Calculated properties

Formula  Space group  System  Theory  Result  lab value
Cu₃AsSeS₃  #8  absolute temperature 300 K  r²SCAN  lattice thermal conductivity 4.1 W/(m K); isotopically pure lattice thermal conductivity 4.1 W/(m K); lattice thermal conductivity in 100 nm grains 2.1 W/(m K); lattice thermal diffusivity 2.0 mm²/s; isochoric heat capacity 2.03 MJ/(m³ K); heat capacity weighted anharmonic linewidth percent of frequency 3.4  -
BiP3O9  P21/c  -  r²SCAN  nearest neighbours (P–O) 1.48 Å; nearest neighbours (Bi–O) 2.24 Å  -
VPuInCl₆  #163  -  r2SCAN+U+rVV10  nearest neighbours (V–Cl) 2.50 Å; nearest neighbours (Pu–Cl) 2.73 Å; nearest neighbours (In–Cl) 3.12 Å  -
CoLiPO₄  #15  neutral vacant O site (3-fold site), 42-atom supercell, elemental reference states  r2SCAN+rVV10  defect formation energy 4.9 eV  -
Sc₄PS₃  #221  -  r²SCAN  net moment 0.0 μB per atom  -
NiAs-type RhTe  -  -  r2SCAN+rVV10  energy of formation -0.4 eV per atom  -
RbKAsH  Cm  -  r2SCAN+rVV10  calculated least direct gap 1.51 eV  -
Cu₆MgY₁₂  #204  -  r²SCAN  states at the Fermi level 0.54 per eV per atom  -
WMn2Fe2Ge  Amm2  -  r2SCAN+rVV10  net moment 0.0 μB per atom  -
FeVF6  R-3  -  r2SCAN+U  bulk over shear modulus 0.79; longitudinal sound speed 4.71 km/s; transverse sound speed 3.24 km/s; mean sound speed 3.52 km/s; Debye temperature 452 K; minimum lattice thermal conductivity 1.2 W/(m K)  -
colquiriite-type AlSrLiF₆  -  -  B3LYP  calculated band gap 9.8 eV  optical gap 10.4 eV (optical absorption edge)
Si (100) with a La₂Sn₂O₇ (100) overlayer  -  -  r2SCAN+rVV10  shortest distance across 1.68 Å  -
InAgGeS₄  #82  -  r2SCAN + spin-orbit coupling  valence spin splitting 0.00 meV; conduction spin splitting 0.00 meV  -
PbGeP₂O₈  #15  electrons in the conduction band  HSE06 + spin-orbit coupling  highest power factor over relaxation time (300 K) 3.3 ×10¹⁰ W/(m K² s); highest power factor over relaxation time (600 K) 6.3 ×10¹⁰ W/(m K² s); highest power factor over relaxation time (900 K) 7.5 ×10¹⁰ W/(m K² s)  -
ZnPd₆V₂  #69  -  r²SCAN  volume 15 Å³ per atom  -
Ag2GaAlO4  P-3m1  -  HSE06  calculated band gap 2.4 eV  -